[r2SCAN] La3Au4Ge4 (space group C2/m): volume of the conventional unit cell (22 atoms) = 498.5 Å³
[SevenNet-0 (machine-learned potential)] Co2GeSi (space group P2_1): unit-cell volume = 93.25 Å³, number of atoms in the cell = 8
[r2SCAN] Sn3Ge4Se7 (space group C2/m): cell volume = 683.2 Å³, number of formula units Z = 2, volume per atom = 24.40 Å³
[PBEsol] W3Mo (space group R-3m): volume of the conventional unit cell (hexagonal axes) = 187.2 Å³, number of atoms in the cell = 12
[r2SCAN] Zr2TiPdSi4 (space group Pm): unit cell volume (Z = 1) = 134.5 Å³
[HISS+SOC] LuZr4TiGe4 (space group P4/m): unit cell volume (Z = 1) = 191.5 Å³
[r2SCAN+U] Mn2OF2 (space group I-42d): unit cell volume = 244.8 Å³, number of atoms in the cell = 20
[r2SCAN] MgBeZnAs2 (space group P3m1): unit cell volume = 87.95 Å³, number of atoms in the cell = 5
[PET-OMat-S (machine-learned potential)] Pt3Ni3P2 (space group P-4m2): cell volume (Z = 1) = 105.5 Å³
[PET-OMAD-S (machine-learned potential)] rock-salt NaBr (space group Fm-3m): cell volume = 208.9 Å³, number of formula units Z = 4, volume per atom = 26.11 Å³
[r2SCAN+rVV10] K2Cd3Te4 (space group C2/c): unit cell volume (Z = 4) = 1265 Å³, volume per atom = 35.15 Å³
[revPBE] Cr (space group Im-3m) (remark: doubtful): unit cell volume (2 atoms) = 23.44 Å³
[PET-OMat-S (machine-learned potential)] BeCd2S3 (space group P3m1): volume of the conventional unit cell = 264.5 Å³, number of atoms in the cell = 12, volume per atom = 22.04 Å³
[PBE] Ta3WB3 (space group Cmcm): volume of the conventional unit cell (28 atoms) = 342.4 Å³, volume per atom = 12.23 Å³
[r2SCAN] LaIn2BiS4 (space group P2/m): unit cell volume = 222.6 Å³, number of formula units Z = 1
[r2SCAN] NiPd4In5 (space group P4/mmm): conventional cell volume (Z = 1) = 169.7 Å³, volume per atom = 16.97 Å³